Crystal, Symmetry, System, Functional, Remark, Result
Ni2IrPt2, R-3m, -, r2SCAN, -, interband contribution to ε_2 at 0.5 eV 111; interband contribution to ε_2 at 0.75 eV 86; interband contribution to ε_2 at 1 eV 65; interband contribution to ε_2 at 1.25 eV 53; interband contribution to ε_2 at 1.5 eV 38; interband contribution to ε_2 at 2 eV 21
ruarsite (RuAsS), "P21/c, No. 14", temperature: 600 K, r2SCAN, -, phonon frequency below which 50% of the heat is carried 95 cm^-1; phonon frequency below which 90% of the heat is carried 169 cm^-1
Cu2GeSe3, "P31m, No. 157", -, r2SCAN, -, mean imaginary part of the interband dielectric function from 800 to 2500 nm 8.5
Ni2La2SbAs, "P-6m2, No. 187", -, r2SCAN, -, unscreened Drude ħω_p 2.45 eV; smallest eigenvalue of the unscreened plasma frequency tensor 1.30 eV; lowest plasmon energy ħω_pl 13.65 eV; solar absorptivity of the opaque material 55 %; daylight transmittance of a 10 nm film 34 %; hyperbolic bandwidth 0.00 eV
Zn2PtNi, "I4/mmm, No. 139", -, r2SCAN, -, average volume per atom 13.0 A^3/atom
AuPdSr2N, "P4/mmm, No. 123", -, r2SCAN, -, average partial charge on strontium by Bader partitioning 1.41 e; average partial charge on palladium by Bader partitioning -0.22 e; average partial charge on gold by Bader partitioning -1.20 e; average partial charge on nitrogen by Bader partitioning -1.41 e
C2H3Cl3GaN, Pnma, -, r2SCAN+rVV10, -, effective mass of electrons 1.10 m_0
Mo6Zn7O24, "P-1, No. 2", -, HSE06, -, maximum absolute local magnetic moment on Mo (atomic-sphere integration) 0.42 μ_B
Ga3V2Ta4C3, "C2/c, No. 15", -, r2SCAN, -, EFG tensor eigenvalue V_zz for V 0.58 ×10²¹ V/m²; vanadium electric field gradient (EFG) asymmetry parameter 0.87; magnitude of e²qQ/h at the V site 0.728 MHz; V NQR frequency ν_NQR (highest line) 0.143 MHz
Al2Zn3, "P21/m, No. 11", -, r2SCAN, -, single-crystal elastic constant C46 2.3 GPa
P63/mmc Pm(0001) on R-3c AlF3(0001), -, -, r2SCAN+rVV10, this method failed a lab check: work of separation, work of interfacial separation 1.70 J/m²
InBi2YO6, "P21/c, No. 14", -, r2SCAN, -, single-crystal elastic constant C11 214 GPa; single-crystal elastic constant C12 95.6 GPa; single-crystal elastic constant C13 102 GPa; single-crystal elastic constant C22 226 GPa; single-crystal elastic constant C23 93.4 GPa; single-crystal elastic constant C33 193 GPa
GeTa2O6, "Cc, No. 9", -, r2SCAN, signs depend on the cell's orientation, ionic contribution to the electro-optic coefficient r53 4.63 pm/V; ionic contribution to the electro-optic coefficient r13 4.64 pm/V; ionic contribution to the electro-optic coefficient r33 4.33 pm/V; ionic contribution to the electro-optic coefficient r11 4.09 pm/V; ionic contribution to the electro-optic coefficient r51 2.81 pm/V; ionic contribution to the electro-optic coefficient r31 2.63 pm/V
InSc2N3, "I4/mmm, No. 139", 5 GPa, r2SCAN, -, lowest zone-center optical phonon frequency (negative if imaginary) 142.7 cm^-1; mean κ_lat (T = 300 K) 22.32 W m⁻¹ K⁻¹; basal-plane (⊥ c) lattice thermal conductivity at room temperature 25.57 W m⁻¹ K⁻¹; isotropic average of the lattice thermal conductivity tensor at room temperature in the absence of isotopic disorder 22.35 W m⁻¹ K⁻¹
V5Ga2Si, I4/mcm, -, r2SCAN, -, rigidity modulus 99.7 GPa; elastic modulus 243 GPa; Poisson's ratio σ 0.22; D_calc 6.35 g/cm3; bulk modulus under hydrostatic loading 145 GPa; universal anisotropy index A^U 0.14
Ba4Te3, "R-3m, No. 166", -, r2SCAN+rVV10, -, D_calc 4.56 g/cm3; energy above the convex hull of competing phases 43 meV per atom; cohesion energy 4.11 eV atom⁻¹; Fermi-level density of states 0.29 per eV per atom
VTa3Ca3N8, "R-3m, No. 166", -, r2SCAN, -, N(E_F) with SOC 0.29 per eV per atom; E_coh with spin-orbit coupling 6.12 eV atom⁻¹
AlLaTe2, "Pm, No. 6", -, r2SCAN+rVV10 and r2SCAN, -, Froehlich coupling parameter of the electron polaron 0.338; polaronic binding energy of a conduction electron 7.1 meV; electron polaron effective mass 0.46 m_0; hole Fröhlich coupling constant 0.232; E_bind of the hole polaron 4.9 meV; polaron mass for holes 0.18 m_0
GaN, -, "ruthenium interstitial, defect formation energy minimized over growth conditions", r2SCAN with HSE06 band edges, -, formation energy for E_F in the middle of the band gap 7.52 eV
RbEuP4O12, P21/c, -, r2SCAN, -, EFG tensor eigenvalue V_zz for Rb -3.44 ×10²¹ V/m²; rubidium electric field gradient (EFG) asymmetry parameter 0.54; magnitude of e²qQ/h at the Rb site 11.1 MHz; Rb NQR frequency ν_NQR (highest line) 5.81 MHz
CaSrBa2S4, "P2/m, No. 10", "+2.25% [100] uniaxial strain, lateral dimensions fixed", HLE17, -, "calculated direct gap E_g,dir 3.161 eV"
SnInTe (0001) surface, "R-3m, No. 166", -, r2SCAN+rVV10, -, VBM depth below vacuum 4.91 eV
BiCuS2, Pnma, "interstitial H, in the growth that favours it most", r2SCAN+rVV10 with HSE06 band edges, -, E_form at the VBM (q = +1) 0.69 eV; E_form at the VBM (q = 0) 1.73 eV; E_form at the VBM (q = -1) 2.43 eV
YSeF, P-6m2, -, HSE06+D3(BJ), -, calculated energy gap 2.26 eV
Ba2V3O9, P21, +1.5% uniaxial strain along [001], PET-OMat-S (machine-learned potential), -, lowest zone-center optical phonon frequency (negative if imaginary) 54.74 cm^-1
ordered Hf0.5Ti0.5Te2, "P2/m, No. 10", "two-dimensional crystal, 3 ML", optB88-vdW, -, energy of cleavage 0.39 J/m²
Na3OCl(100) on a CaO2(001) substrate, -, -, r2SCAN+rVV10, -, work of interfacial separation 1.03 J/m²; shortest film–substrate distance 2.21 Å; interface dipole -1.07 eV
Ca2Ba2SbAsO, "I4mm, No. 107", -, r2SCAN+rVV10 shifted to the HSE06 gap, -, ordinary index n_o at 589 nm (E ⊥ c) 3.01; refractive index n in the crystallographic c direction at λ = 589 nm 3.06
HgTlIF2, "P21/m, No. 11", -, r2SCAN+rVV10 shifted to the HSE06 gap, -, refractive index extrapolated to infinite wavelength 2.15; ε_inf 4.61; refractive index at a wavelength of 589 nm 2.30; Δn (long-wavelength limit) 0.272; birefringence value (Δn) at λ = 589 nm 0.359; threshold energy for direct absorption of 1 per micrometer 2.61 eV
GaLa2Ge3, "Fmmm, No. 69", -, r2SCAN, -, calculated energy gap 0.00 eV
Au3IrY4, "P4/mmm, No. 123", -, r2SCAN, -, rigidity modulus 33.7 GPa; elastic modulus 91.2 GPa; Poisson's ratio σ 0.35; D_calc 10.6 g/cm3; bulk modulus under hydrostatic loading 103 GPa; universal anisotropy index A^U 0.09
CaAgGe2O6, C2/c, -, r2SCAN shifted to the HSE06 gap, -, refractive index extrapolated to infinite wavelength 1.94; ε_inf 3.76; refractive index at a wavelength of 589 nm 2.27; Δn (long-wavelength limit) 0.192; birefringence value (Δn) at λ = 589 nm 0.265; threshold energy for direct absorption of 1 per micrometer 2.11 eV